Calculated properties

With HSE, we obtain for Cs2CaCrI6 [C2/m] a calculated band gap of 2.4 eV.
With r²SCAN, we obtain for HfO2 (hafnium(IV) oxide) [C2/m] an average QTAIM atomic volume of Hf of 10.4 Å³ and an average QTAIM atomic volume of O of 16.6 Å³.
Calculations on tin substituting for antimony (Sn_Sb) in BiSb7Te12 [C2/m] (site 8j at 0.15 0.38 0.19) with HSE yield an acceptor ionization energy (0/1-) of 0.00 eV and a (0/1-) acceptor level below the conduction band of 0.48 eV.
With r2SCAN+rVV10, we obtain for KAuUSe3 [Cmcm] a μ0M of 0.15 T.
Calculations on Ca3Mg7Pt4 [C2/m] with r²SCAN yield an elastic stiffness constant C11 of 93.5 GPa, an elastic stiffness constant C12 of 54.6 GPa, an elastic stiffness constant C13 of 40.0 GPa, an elastic stiffness constant C22 of 93.3 GPa, an elastic stiffness constant C23 of 52.1 GPa and an elastic stiffness constant C33 of 93.9 GPa.
With r2SCAN+rVV10, we obtain for Ag(NO3)2 (silver dinitrate) [C2/c] an average QTAIM atomic volume of Ag of 16.4 Å³, an average QTAIM atomic volume of N of 5.9 Å³ and an average QTAIM atomic volume of O of 14.9 Å³.
Calculations on YTaS4 [P2/m] with HSE06+D3(BJ) yield a cell volume per atom of 22 Å³ per atom.
Calculations on Ga4Al4Sb5As3 [P3m1] (-0.75% biaxial strain in the (11-20) plane) with r²SCAN yield an E(ε) − E(0) of 1.207 meV/atom and a mean biaxial stress (tension positive) of -0.960 GPa.
With r²SCAN, we obtain for Ba6Mg19Al4 [F-43m] a magnetic moment of 0.0 Bohr magnetons per atom.
With r2SCAN+rVV10, we obtain for Ba3SnP4 [Pnma] an elastic stiffness constant C11 of 71.2 GPa, an elastic stiffness constant C12 of 27.2 GPa, an elastic stiffness constant C13 of 14.8 GPa, an elastic stiffness constant C22 of 80.7 GPa, an elastic stiffness constant C23 of 22.2 GPa and an elastic stiffness constant C33 of 73.4 GPa.
Calculations on BaSiN2(010) (Cmce)/GaN(110) (F-43m) with r2SCAN+rVV10 yield a work of separation per unit area of 1.05 J/m², a minimum interfacial distance of 2.26 Å and an interfacial dipole shift of -4.30 eV.
Calculations on BaAu3Ga4 [P4/mmm] with r2SCAN, with independent particles yield an extinction coefficient k of the film at 193 nm of 1.63, a refractive index n of the film at 193 nm of 1.05 and a layer thickness d (OD = 3, λ = 193 nm) of 69 nm.